Simulation summary

formula	symmetry	system	experimental value	method	remark	result
CuPt-ordered InGaSb2	R3m	-	Ga0.5In0.5Sb (alloy, F-43m): band gap 0.43 eV	GW (G0W0 from HSE06)	-	calculated direct band gap 0.22 eV; quasiparticle weight at the valence band maximum 0.75; Z factor at the conduction band edge 0.75
Fe3B	Cmcm	-	-	r²SCAN	-	unscreened Drude plasma frequency ħω_p 5.04 eV; unscreened plasma energy (minimum over polarisation directions) 4.98 eV; lowest volume plasmon energy Ep 23.29 eV; plasmonic FOM (−Re ε/Im ε) at 633 nm 0.05; opaque-surface solar absorptance α_sol 39 %; visible light transmission (VLT) through a 10 nm film 22 %
ZrMoMn	Imma	-	-	r²SCAN	-	magnetic moment per atom 0.0 Bohr magnetons per atom
Zn	P6_3/mmc	-	-	r²SCAN	-	width of the photon-energy range with hyperbolic dispersion 0.00 eV; mean imaginary part of the interband dielectric function from 800 to 2500 nm 12
ZnHg3S4	R3m	-	-	GGA-PBEsol	-	Hill shear modulus 18.04 GPa; VRH Young's modulus 49.40 GPa; elastic constant C11 87.85 GPa; elastic constant C12 47.40 GPa; elastic constant C13 47.55 GPa; elastic constant C33 108.8 GPa
TbPdAl5	P4/mmm	-	-	PET-OMat-S (machine-learned potential)	-	minimum optical phonon frequency ω_min at the Γ point (imaginary modes negative) 121.5 1/cm
Si(110) (Fd-3m)/GaAs(110) (F-43m) heterojunction	-	-	the interface of Si with GaAs: conduction band offset 0.19 eV (in size, (110) face, amorphous Si on GaAs(110), photoemission)	HSE	this method missed its lab check	conduction band offset of Si with respect to GaAs -0.48 eV
Sr3MgGeN4	Pnna	-	-	HSE	-	formation energy from the elements -0.7 eV atom⁻¹
CoInTeO6	P312	-	-	r2SCAN+U	-	energy above the hull (EAH) 0.0 meV/atom; mass density 6.64 g/cc; ΔHf (incl. SOC) -1.443 eV atom⁻¹
(0001) ilmenite-type CuVO3 surface	R-3	on: cation	-	r2SCAN+U	-	E_ads (CO, metal/metalloid ion site) -1.29 eV; E_ads (H2O, metal/metalloid ion site) -0.65 eV; CO adsorption energy minus H2O adsorption energy on a metal/metalloid cation -0.64 eV
CaLaNiFeO6	Pc	absolute temperature 300 K	-	r2SCAN+U	-	κph 3.4 W/mK; lattice contribution to thermal conductivity in the isotopically pure limit 3.4 W/mK; phonon thermal conductivity κph in grains of size 100 nm 2.6 W/mK; lattice heat diffusivity 1.1 mm²/s; volumetric heat capacity at constant volume 3.04 MJ/(m³ K); heat-capacity-weighted anharmonic linewidth (% of frequency) 2.8
48.4SnO2·13.7In2O3·27.3ZnO·10.6Al2O3 glass	-	-	-	r2SCAN+rVV10	a learned potential made the glass	clamped-ion relative permittivity 4.03; static relative permittivity 13.8